DFT results

1. NaSrHgBi (space group No. 131): AMSET without the carriers' screening of phonons (r2SCAN's bands fitted to HSE06's, with spin-orbit coupling) share of polar phonons in the pure crystal's scattering of holes at 300 K 98 %